Simulation summary

r2SCAN meta-GGA run on ZrMoGa in Imma finished: average Bader charge of Zr = 1.27 e, average Bader charge of Mo = -0.57 e, average Bader charge of Ga = -0.70 e
HSE06 hybrid DFT run on ZnGeO3 in Pnma, B substituting for Ge, 1 in 8 finished: calculated max. energy gap near EF = 2.824 eV, calculated energy separation between the highest filled and lowest empty states = 2.824 eV, net μ_spin per cell = 1 μ_B, maximum site-projected spin moment = 0.432 μ_B